Computed values

| crystal | space group | method | magnetic moment [μB/atom] |
|---|---|---|---|
| KUO2S | P4mm | r²SCAN | 0.00 |